Simulation summary

Task: estimate the MACE-MPA-0 (machine-learned potential) result for MgZn3Te4 in P63mc.
Answer: unit cell volume (16 atoms) 498.1 Å³

Task: estimate the r²SCAN+rVV10 result for Li₂SrGeTe₄ in I4̄2m.
Answer: unit-cell volume 481.4 Å³ and number of formula units Z 2

Q: What does DFT-LDA give for Cu₂HgPbTe₄ in I4̄2m?
A: The cell volume V (16 atoms) is 474.5 Å³.

Q: What does r2SCAN meta-GGA give for half-Heusler HoPdBi?
A: The cell volume V (12 atoms) is 294.1 Å³.